Simulation summary

HSE12s predicts that RuCu4Ni4 (space group I4/mmm) (remark: another spin order may be lower) has a magnetic moment per formula unit of 5.45 μB.
HSE06 predicts that AlLaN2 (space group I-42d, tetragonal) has a magnetic moment per formula unit of 0.00 μB.
PBEsol predicts that Cu4Ge4LiMg4 (space group P-43m, cubic) has a magnetic moment per formula unit of 0.00 μB.
r²SCAN+D4 predicts that ScTi2S4Cl3 (space group P-3) has a magnetic moment per formula unit of 0.00 μB.
r²SCAN+rVV10 predicts that Cd3CsCuTe4 (space group Cm, monoclinic) has a magnetic moment per formula unit of 0.00 μB.
r²SCAN gives BeMnSc (space group Imma, orthorhombic) a magnetic moment per formula unit of 0.00 μB.
r²SCAN+U+rVV10 gives Ag2Cl6Cr (space group P-1, triclinic) a magnetic moment per formula unit of 0.00 μB.
r²SCAN+rVV10 gives MgSc2HfTe6 (space group C2/m) a magnetic moment per formula unit of 0.00 μB.
r²SCAN predicts that AsSSc2 (space group Pnma, orthorhombic) has a magnetic moment per formula unit of 0.00 μB.
r²SCAN predicts that La2O6ScTi (space group P4/mmm, tetragonal) (remark: doubtful; another spin order may be lower) has a magnetic moment per formula unit of 0.93 μB.
r²SCAN predicts that AgLa3S7Sn (space group P6_3, hexagonal) has a magnetic moment per formula unit of 0.00 μB.
r²SCAN gives germania (space group P-31m, trigonal) a magnetic moment per formula unit of 0.00 μB.
r²SCAN+rVV10 predicts that Cd4RbSb3 (space group Cmcm, orthorhombic) has a magnetic moment per formula unit of 0.00 μB.
r²SCAN+rVV10 gives Ge5P12S5 (space group Pm, monoclinic) a magnetic moment per formula unit of 0.00 μB.
r²SCAN+rVV10 gives Fe2O4Yb (space group R-3m, rhombohedral) a magnetic moment per formula unit of 0.87 μB.
r²SCAN predicts that GeNiS (space group P2_13, cubic) has a magnetic moment per formula unit of 0.00 μB.
r²SCAN gives Cu4Si4YZr (space group P4/mmm, tetragonal) a magnetic moment per formula unit of 0.00 μB.
r²SCAN+rVV10 gives SnSO4 (space group Pnma) a magnetic moment per formula unit of 0.00 μB.
r²SCAN gives Ge3Pd5 (space group C2/c, monoclinic) a magnetic moment per formula unit of 0.00 μB.
LDA+U+SOC predicts that Br6CsMnY (space group P312, trigonal) has a magnetic moment per formula unit of 5.00 μB.
r²SCAN predicts that Al3LaN4 (space group P3_121, trigonal) has a magnetic moment per formula unit of 0.00 μB.
r²SCAN predicts that EuO6SbSr2 (space group R-3, rhombohedral) has a magnetic moment per formula unit of 6.0 μB.
r²SCAN gives CdPd5 (space group Cmmm, orthorhombic) a magnetic moment per formula unit of 0.00 μB.
PBEsol gives SrFe2HfO6 (space group P-6m2) (remark: another spin order may be lower) a magnetic moment per formula unit of 9.77 μB.